ScZr₃Co₄ in Pmmm was studied in r²SCAN, where its elastic shear modulus equals 70.6 GPa, its elastic modulus (E) equals 179 GPa, its Poisson's ratio ν equals 0.27, its density equals 7.05 g/cm^3, its incompressibility K equals 127 GPa and its elastic anisotropy (universal index) equals 0.02. Mn2FeSnO6 in P1 was studied in r2SCAN+U, where its second-order elastic constant C11 equals 300 GPa, its second-order elastic constant C12 equals 154 GPa, its second-order elastic constant C13 equals 123 GPa, its second-order elastic constant C22 equals 283 GPa, its second-order elastic constant C23 equals 123 GPa and its second-order elastic constant C33 equals 265 GPa. Within r2SCAN with HSE06 band edges, the Al(Mg) defect in Mg₄TiN₄ in P1̄ (site 2i at 0.25 0.74 0.5, in the growth that favours it most) is found to have a defect formation energy ΔHD,q (q = +1, EF = EV) of -1.67 eV and a defect formation energy ΔHD,q (q = 0, EF = EV) of 1.07 eV. Within r2SCAN+rVV10, Cs2NaBAs2 in C2/m is found to have a number of 5p electrons per cesium atom in filled states of 6.0, a Cs 5p-band center vs. VBM (occupied states) of -8.97 eV, a number of 2p electrons per boron atom in filled states of 2.5, a number of 4s electrons per arsenic atom in filled states of 1.6, an As 4s-band center vs. VBM (occupied states) of -9.71 eV and a number of 4p electrons per arsenic atom in filled states of 4.2. the silicon carbide (110) (zinc blende type)/bismuth (0001) interface was studied in r2SCAN+rVV10 with HSE06 band edges, where its n-type barrier height equals 0.60 eV. Sc₂Ge₃ in Immm was studied in GGA-PBEsol, where its N(E) within ~0.2 eV of EF equals 0.434 states/eV per atom. Rb₂Sn₂(NH₃) in P2₁/c was studied in an optimally tuned hybrid (PBE-based), where its optimally tuned short-range exact-exchange fraction equals 33.8 % and its quadratic spread of the Wannier function used to tune the functional equals 6.91 Å². Y3Pt12Zn in P4/mmm was studied in r²SCAN, where its resistivity–mean free path product along the worst axis equals 25.1 ×10⁻¹⁶ Ω m². UFeS3 in Cmcm (+1.6% uniaxial strain along [001]) was studied in SevenNet-l3i5 (machine-learned potential), where its energy difference ΔE with respect to the unstrained lattice equals 1.418 meV/atom and its uniaxial stress (tension positive) equals 1.658 GPa. Within r2SCAN+rVV10, Rb₇O₂BrCl₂ in Imm2 is found to have an electron effective mass of 0.45 mₑ. RbNa2MnCl6 in P1 was studied in r2SCAN+U+rVV10, where its average volume per atom equals 26 A^3/atom. CuCoInO4 in P21/c was studied in r2SCAN+U, where its calculated Eg (direct) equals 0.82 eV. Sc3ZrIr4 in R-3m was studied in r²SCAN, where its number of 3d electrons per scandium atom in filled states equals 1.8, its normalized first moment of the occupied Sc 3d projected density of states about EF equals -3.27 eV, its number of 4d electrons per zirconium atom in filled states equals 3.0, its normalized first moment of the occupied Zr 4d projected density of states about EF equals -3.72 eV, its number of 5d electrons per iridium atom in filled states equals 8.1 and its normalized first moment of the occupied Ir 5d projected density of states about EF equals -3.40 eV. K₂Cd₂SnTe₄ in C2/m was studied in PET-MAD-S 1.6 (machine-learned potential), where its G_VRH equals 10.78 GPa, its Young's modulus (Voigt–Reuss–Hill average) equals 27.45 GPa, its Hill-averaged Poisson ratio equals 0.274, its longitudinal wave velocity of the polycrystalline aggregate equals 2.658 km s⁻¹, its aggregate shear-wave velocity VS equals 1.484 km s⁻¹ and its elastic Debye temperature θD equals 150.2 K. Within r²SCAN, ScRuGa₃ in Pm3̄m is found to have a number of 4p electrons per gallium atom in filled states of 2.1 and a normalized first moment of the occupied Ga 4p projected density of states about EF of -3.60 eV. a film of cubic indium antimonide (100) on trigonal lanthanum oxide (0001) was studied in r2SCAN+rVV10, where its work of separation equals 0.57 J/m², its smallest cross-interface atomic separation equals 2.17 angstrom and its interfacial dipole shift equals 0.87 eV.